According to r²SCAN, SrAg₁₀Al₂ in Fmmm has a unit cell volume (Z = 4) of 977.6 Å³. According to vdW-DF-C09, CdGe₄S₅ in I4/mmm has a unit cell volume (Z = 2) of 395.7 Å³ and a volume per atom of 19.79 Å³. At the SOGGA level, MgCdHgZnS₄ in I4̄ shows a unit cell volume (16 atoms) of 361.6 Å³ and a volume per atom of 22.60 Å³. At the r²SCAN level, Ti₃MoAl₂ in P3̄m1 shows a unit cell volume (6 atoms) of 95.82 Å³. According to PET-OMAD-S (machine-learned potential), SnGe₂N₄ in Imma has a unit cell volume of 308.8 Å³, a number of atoms in the cell of 28 and a volume per atom of 11.03 Å³. At the Stillinger-Weber (force field) level, Hg₂SeTe in P4̄m2 shows a unit cell volume of 123.4 Å³ and a number of formula units Z of 1. At the r²SCAN level, CuInTeS in Cc shows a unit cell volume (Z = 4) of 405.8 Å³. At the r²SCAN level, Tc₂Si in I4/mmm shows a unit cell volume of 79.02 Å³ and a number of formula units Z of 2. According to r²SCAN, Ti₂WFe in P4/mmm has a unit cell volume of 59.12 Å³ and a number of formula units Z of 1. At the GGA-PBEsol level, rock salt titanium carbide shows a unit cell volume of 79.14 Å³ and a number of formula units Z of 4. At the GGA-PBE level, delta-hafnium nitride shows a unit cell volume of 94.16 Å³ and a number of formula units Z of 4. At the GGA-PBE level, PdNiGe2 in P21/m shows a unit cell volume (Z = 2) of 121.6 Å³.